DFT results

## Mn3Sn2 (space group Pnma)
GGA-PBEsol results
resistivity ρ_a at room temperature: 74 μΩ·cm
ρ_b(300 K): 200 μΩ·cm
c-axis resistivity at room temperature: 200 μΩ·cm

## Pd3Se2 (space group R32)
r²SCAN results
resistivity ρ_a at room temperature: 26 μΩ·cm
c-axis resistivity at room temperature: 26 μΩ·cm

## Sc2CoNiAl (space group Imm2)
r²SCAN results
resistivity ρ_a at room temperature: 13 μΩ·cm
ρ_b(300 K): 36 μΩ·cm
c-axis resistivity at room temperature: 65 μΩ·cm

## hafnium zirconium nitride (HfZr2N) (space group Cmc21)
PBEsol + spin-orbit coupling results
resistivity ρ_a at room temperature: 42 μΩ·cm
ρ_b(300 K): 130 μΩ·cm
c-axis resistivity at room temperature: 56 μΩ·cm

## TiSi2-type titanium digermanide
r²SCAN results
resistivity ρ_a at room temperature: 13 μΩ·cm
ρ_b(300 K): 16 μΩ·cm
c-axis resistivity at room temperature: 14 μΩ·cm
lab value: resistivity = 20 μΩ cm

## HoRu3B2 (space group P6/mmm)
r²SCAN results
resistivity ρ_a at room temperature: 54 μΩ·cm
c-axis resistivity at room temperature: 26 μΩ·cm

## barium scandium oxide (Ba2ScO4) (space group I4/mmm)
GGA-PBEsol results
resistivity ρ_a at room temperature: 350 μΩ·cm
c-axis resistivity at room temperature: 240 μΩ·cm

## magnesium titanium rhodium boride (Mg2TiRh5B2) (space group P4/mbm)
r²SCAN results
resistivity ρ_a at room temperature: 21 μΩ·cm
c-axis resistivity at room temperature: 9.0 μΩ·cm

## CrB-type VB (space group Cmcm)
r²SCAN results
resistivity ρ_a at room temperature: 14 μΩ·cm
ρ_b(300 K): 8.9 μΩ·cm
c-axis resistivity at room temperature: 9.0 μΩ·cm
lab value: resistivity = 35 μΩ cm (approximate), resistivity = 35 μΩ cm (293 K)

## Mg2Tl (space group P-62m)
PBEsol + spin-orbit coupling results
resistivity ρ_a at room temperature: 29 μΩ·cm
c-axis resistivity at room temperature: 15 μΩ·cm

## tricopper silicide (Cu3Si) (space group Pmmn)
r²SCAN results
resistivity ρ_a at room temperature: 5.0 μΩ·cm
ρ_b(300 K): 6.4 μΩ·cm
c-axis resistivity at room temperature: 7.8 μΩ·cm
lab value: Cu3Si (phase not stated): resistivity = 53 μΩ cm (film, 293 K)

## BaPdSn3 intermetallic (space group I4mm)
PBEsol + spin-orbit coupling results
resistivity ρ_a at room temperature: 18 μΩ·cm
c-axis resistivity at room temperature: 27 μΩ·cm

## holmium nickel boride (HoNi4B) (space group P6/mmm)
r²SCAN results
resistivity ρ_a at room temperature: 29 μΩ·cm
c-axis resistivity at room temperature: 10 μΩ·cm

## Y2RuIrIn intermetallic (space group Imm2)
PBEsol + spin-orbit coupling results
resistivity ρ_a at room temperature: 52 μΩ·cm
ρ_b(300 K): 48 μΩ·cm
c-axis resistivity at room temperature: 55 μΩ·cm

## Co2Ni intermetallic (space group P-3m1)
GGA-PBEsol results
resistivity ρ_a at room temperature: 1.9 μΩ·cm
c-axis resistivity at room temperature: 2.0 μΩ·cm